We ran r2SCAN+D3(BJ)-ATM on Ca2 S6 Sc3 (space group C2/m, no. 12) and found that its unit cell volume (Z = 2) is 464.9 Å³. We ran PET-OMat-S (machine-learned potential) on V3Mn2ReCo3Pt3 (space group P-1) and found that its cell volume is 154.2 Å³ and its number of formula units Z is 1. When ordered YIn₀.₅Ga₀.₅N₂ (space group Amm2, no. 38) is calculated with r2SCAN+D3(BJ)-ATM, the cell volume V (16 atoms) is 250.2 Å³. We ran DFT-PBE on I6 Li1 Na2 Sb1 (space group P4/m, no. 83) and found that its cell volume V is 399.1 Å³ and its number of formula units Z is 1. When Au2 Mg1 O4 Rh1 (space group C2/m, no. 12) is calculated with DFT-r2SCAN, the volume of the conventional unit cell (Z = 2) is 197.8 Å³ and the volume per atom is 12.36 Å³. We ran HISS on ScMoCr4 (space group F-43m) and found that its unit cell volume (Z = 4) is 317.2 Å³. We ran DFT-PBE on Al12 Ir3 Ni2 Rh6 Ru1 (space group Fmm2, no. 42) and found that its unit-cell volume (Z = 4) is 1283 Å³ and its volume per atom is 13.36 Å³. We ran DFT-r2SCAN on Ca1 Mn1 S4 Si1 (space group C2/c, no. 15) and found that its unit cell volume is 630.3 Å³, its number of atoms in the cell is 28 and its volume per atom is 22.51 Å³. We ran r2SCAN+rVV10 on Ag2 Se4 Si1 Sr1 (space group I222, no. 23) and found that its unit-cell volume is 393.1 Å³ and its number of atoms in the cell is 16. When C1 Ti8 (space group Fm-3m, no. 225) is calculated with DFT-r2SCAN, the cell volume V is 578.5 Å³ and the number of atoms in the cell is 36. When B6 N5 P1 (space group P31m, no. 157) is calculated with DFT-PBEsol, the unit cell volume is 81.30 Å³, the number of atoms in the cell is 12 and the volume per atom is 6.775 Å³. When Ag1 Br6 K1 Np1 (space group P-31c, no. 163) is calculated with r2SCAN+rVV10, the cell volume V is 623.2 Å³ and the number of atoms in the cell is 18. When Si1 V1 (space group Amm2, no. 38) is calculated with DFT-PBE, the unit-cell volume is 52.79 Å³, the number of formula units Z is 2 and the volume per atom is 13.20 Å³. When Mn4 O12 P3 Rb1 (space group Pnnm, no. 58) is calculated with r2SCAN+U, the cell volume V is 1074 Å³ and the number of atoms in the cell is 80. We ran DFT-r2SCAN on Ca2 O12 Rb3 V1 W2 (space group C2/c, no. 15) and found that its unit cell volume (Z = 4) is 1506 Å³. When Mg4ZnO5 (space group I4/m) is calculated with DFT-PBEsol, the unit cell volume is 188.2 Å³, the number of formula units Z is 2 and the volume per atom is 9.412 Å³.